First-principles data

## MgAg (R-3m, no. 166), (10-10) surface, t_film = 3.5 Å
PBEsol results
γ_surf: 0.90 J/m2